DFT results

[DFT-LDA] ScInN2 [P4/mmm, tetragonal]: conventional cell volume = 46.60 Å³, number of formula units Z = 1
[r²SCAN+rVV10] LiSrSb2 [P4/nmm, tetragonal]: volume of the conventional unit cell (Z = 2) = 228.0 Å³
[SevenNet-l3i5 (machine-learned potential)] ScHfTi2O4 [P2/m]: unit-cell volume = 86.16 Å³, number of formula units Z = 1, volume per atom = 10.77 Å³
[r²SCAN] Sc4RhPd2Au [R-3m]: unit-cell volume (hexagonal axes) = 430.8 Å³, number of formula units Z = 3
[r²SCAN] IrCu2Al [I4/mmm]: unit cell volume (Z = 2) = 102.2 Å³
[r²SCAN+rVV10] WO3 [Ibam, orthorhombic]: volume of the unit cell (32 atoms) = 430.7 Å³
[PBE+U] Mg2V3FeO8 [C2/m, monoclinic]: conventional cell volume = 312.8 Å³, number of atoms in the cell = 28, volume per atom = 11.17 Å³
[SevenNet-l3i5 (machine-learned potential)] BaSrZr2O6 [Cmmm, orthorhombic]: volume of the unit cell = 299.5 Å³, number of formula units Z = 2